Simulation summary

According to r2SCAN meta-GGA, SbInF6 (R-3) (remark: without LO-TO splitting) has an ω_max(Γ) of 540 cm⁻¹.
At the r2SCAN meta-GGA level, the Pt 4f XPS peak of Ca2Pt2Al (C2/c) (reference: platinum, in space group 225) shows a core-level binding energy referenced to the Fermi level of 71.79 eV, a core-level binding energy shift of 0.72 eV, an initial-state shift of -0.04 eV and a final-state part of the XPS binding energy shift of 0.76 eV.
At the HSE06 hybrid DFT level, InAl4SbAs4 (R3m) (-0.5% biaxial strain in the (11-20) plane) shows a lattice parameter a of 4.133 Å, a c lattice constant of 50.62 Å, a theoretical density of 4.269 g/cm3, an avg. NN distance rNN of 2.488 Å, a shortest bond length from Sb to its first coordination sphere of 2.590 Å and a distance from Sb to its farthest first-shell neighbor of 2.650 Å.
At the r2SCAN meta-GGA level, Sc5Al (Cmmm) shows a theoretical density of 3.03 g/cm3, a decomposition energy (negative if stable) of 56 meV atom⁻¹, a cohesive energy of 4.10 eV per atom and a Fermi-level density of states of 0.54 per eV per atom.
At the r²SCAN+rVV10 level, CsAgOsBr6 (P312) shows an EFG asymmetry (Cs) of 0.00 and an EFG asymmetry (Ag) of 0.00.
At the r2SCAN meta-GGA level, Pd5Bi2 (C2/m) shows a theoretical density of 12.48 g/cm3, a decomposition energy (negative if stable) of -8 meV atom⁻¹, a cohesive energy of 3.84 eV per atom and a Fermi-level density of states of 0.40 per eV per atom.
At the MACE-MPA-0 (machine-learned potential) level, TiCo2Cu (P4/mmm) shows an elastic stiffness constant C44 of 131.0 GPa, a VRH Poisson's ratio of 0.303, a vL (polycrystal) of 6.207 km/s, an aggregate shear-wave velocity VS of 3.301 km/s and a Debye temperature ΘD from the average sound velocity of 480.1 K.
At the HSE12s level, Sr2BeSb2 (Cmc21) shows a volume of 32.0 A^3/atom.
According to r2SCAN meta-GGA, LaAu2In2 (I4/mmm) (remark: metallic, and in good metals electrons carry most of the heat) has a carrier thermal conductivity LσT at 300 K calculated with PBEsol of 34 W m⁻¹ K⁻¹, a K/μ of 3.57, a longitudinal wave speed cL of 3.38 km/s, a S-wave velocity VS of 1.53 km/s, a Debye sound velocity vD of 1.72 km/s, a Debye temp. of 178 K and an amorphous limit of the lattice thermal conductivity of 0.43 W m⁻¹ K⁻¹.
According to r2SCAN meta-GGA, LiCu2Al (P4/mmm) has a calculated bandgap energy of 0.00 eV.
At the r²SCAN+rVV10 level, CdAlBiTe (R3m) shows a shear modulus of elasticity of 19 GPa and a Young's modulus (Y) of 51 GPa.
At the r²SCAN+rVV10 shifted to the HSE06 gap level, Ag2AuNpCl8 (P-1) shows a n(589 nm) at 12° from the b axis of 1.98, a refractive index n for 589 nm light polarised nearly normal to the b–c plane of 2.33 and a n (λ = 589 nm, E at 39° to c) of 2.53.
At the r2SCAN meta-GGA level, Sc3BO6 (Cmc21) shows an elastic stiffness C44 of 72.7 GPa, an elastic stiffness C55 of 79.8 GPa and an elastic stiffness C66 of 50.4 GPa.
At the r2SCAN meta-GGA level, Rh4Pd2Sn2B (I4/mmm) shows an interband part of Im ε(ω) at a photon energy of 0.5 eV of 30, an interband part of Im ε(ω) at a photon energy of 0.75 eV of 33, an interband part of Im ε(ω) at a photon energy of 1 eV of 56, an interband part of Im ε(ω) at a photon energy of 1.25 eV of 76, an interband part of Im ε(ω) at a photon energy of 1.5 eV of 41 and an interband part of Im ε(ω) at a photon energy of 2 eV of 24.
According to r²SCAN+U and HSE06, NiCo4VS8 (R3m) has a strongest IR peak position of 238 cm⁻¹, an integrated IR intensity (strongest peak) of 232 km/mol, a total infrared absorption intensity of 1699 km/mol and a max. polar LO freq. of 445 cm⁻¹.
According to PET-OMAD-S (machine-learned potential), ordered Cs2AuAs0.5P0.5 (Amm2) (-1.6% uniaxial strain along [100]) has an energy relative to the unstrained structure of 0.420 meV atom⁻¹ and a uniaxial stress (+ tensile, − compressive) of -0.242 GPa.